Computed values

[r²SCAN] BaMg3Ag2 [#12]: permittivity at 633 nm (ε1) = -13, permittivity at 633 nm (ε2) = 9.4